Simulation summary

CH3CeO7S (P4_3, No. 78) | r²SCAN+U | m*_DOS (electrons) 45 m_e | effective density of states in the conduction band at room temperature 7.5e+21 per cm³ | energy separation to the next conduction band of the same spin 0.00 eV | opposite-spin CB edge relative to the overall CB minimum 0.74 eV | valence band DOS mass 25 m_e | hole effective density of states (Nv) at room temperature 3.1e+21 per cm³
Hf3CBi2 (Immm, No. 71) | r²SCAN+rVV10 | occupation n_6p per Bi atom 3.4 | occupied Bi 6p band center relative to the Fermi level -2.92 eV
film of LaZn(110) on HoAuSn(110) | r²SCAN+rVV10 | shortest nearest-neighbor distance across the interface 2.60 Å | dipole-induced potential shift at the interface -0.89 eV
CoPbGe (F-43m, No. 216) | r²SCAN | E_f 0.34 eV per atom
Li4NH (I4_1/a, No. 88), holes | r²SCAN with spin–orbit coupling | peak relaxation-time-normalized power factor at room temperature 23 ×10¹⁰ W/(m K² s) | peak relaxation-time-normalized power factor at 600 K 35 ×10¹⁰ W/(m K² s) | peak relaxation-time-normalized power factor at 900 K 37 ×10¹⁰ W/(m K² s)
Ba2NH (R-3m, No. 166), Ba vacancy, growth conditions giving the lowest defect formation energy | r²SCAN with HSE06 band edges | E_form at the VBM (q = +4) -1.49 eV | E_form at the VBM (q = +3) -0.68 eV | E_form at the VBM (q = +2) 0.00 eV | E_form at the VBM (q = +1) 0.87 eV | E_form at the VBM (q = 0) 1.06 eV | E_form at the VBM (q = -2) 4.30 eV
(C3H5ON2)(NO3) (Cc, No. 9) | r²SCAN+rVV10 | Bader volume averaged over C sites 9.2 Å³ | Bader volume averaged over H sites 3.6 Å³ | Bader volume averaged over O sites 15.1 Å³ | Bader volume averaged over N sites 9.4 Å³
Sc2HfTiRu2Co2 (P4mm, No. 99) | r²SCAN | near-Fermi-level density of states (DOS, window half-width ≈ 0.2 eV) 0.391 states/eV per atom | degree of spin polarisation around E_F 39.02 % | largest local magnetic moment (spin contribution) 1.240 μ_B
La3Co2Ga2 (Immm, No. 71) | r²SCAN | La 5d partial density of states at the Fermi level per eV per La atom 0.71 | La 4f partial density of states at the Fermi level per eV per La atom 0.088 | Co 3d partial density of states at the Fermi level per eV per Co atom 0.78 | Ga 4s partial density of states at the Fermi level per eV per Ga atom 0.018 | Ga 4p partial density of states at the Fermi level per eV per Ga atom 0.66
Li2O2 (Pnma, No. 62), holes | HSE06 with spin–orbit coupling | peak relaxation-time-normalized power factor at room temperature 14 ×10¹⁰ W/(m K² s) | peak relaxation-time-normalized power factor at 600 K 39 ×10¹⁰ W/(m K² s) | peak relaxation-time-normalized power factor at 900 K 60 ×10¹⁰ W/(m K² s)
Hf3Ru2Pd (P4/mmm, No. 123) | rev-vdW-DF2 | calculated bandgap 0.00 eV
Pd4AuSe (C2/c, No. 15) | r²SCAN | Pd 4d partial density of states at the Fermi level per eV per Pd atom 0.49 | Au 5d partial density of states at the Fermi level per eV per Au atom 0.16 | Se 4p partial density of states at the Fermi level per eV per Se atom 0.63
ordered InSe0.75S0.25 (Pmn2_1, No. 31) | r²SCAN+rVV10 | ΔE_hull 139 meV atom⁻¹ | energy of cohesion 3.25 eV per atom | calculated density 4.73 g/cm3
La2O2Te (I4/mmm), Te vacancy | r²SCAN with HSE06 band edges (remark: further charges may be stable) | zero-phonon line energy E_ZPL for capture of a hole by the defect with charge +1 1.62 eV | relaxation energy for hole capture in charge state +1 0.41 eV | mean phonon energy E_ph for capture of a hole by the +1 charge state 31 meV | lower bound on the Huang–Rhys factor S for hole capture in charge state +1 13.3 | classical activation energy for non-radiative capture of a hole by the defect with charge +1 0.90 eV | free-to-bound emission peak (radiative hole capture, initial q = +1) 1.21 eV
Ti6C3ON2 (C2/m, No. 12) | r²SCAN | elastic stiffness C46 -1.2 GPa
La3IrAu (Cmcm, No. 63), 193Ir Mössbauer spectrum | r²SCAN | Ir isomer shift δ (vs. Ir metal) 3.91 mm/s